First-principles data

tetragonal CZTS (Cu$_2$ZnSnS$_4$) (P-42c, #112), electrons by HSE06 with spin–orbit coupling -> largest ratio of power factor to scattering time at room temperature 3.2 ×10¹⁰ W/(m K² s), largest ratio of power factor to scattering time at 600 K 11 ×10¹⁰ W/(m K² s), largest ratio of power factor to scattering time at 900 K 21 ×10¹⁰ W/(m K² s)
tetragonal GdSb$_2$O$_4$Cl (P4/mmm, #123) by r2SCAN -> in-plane (ab) hole effective mass 0.69 m0, c-axis hole mass m$_h$,c 1.9 m0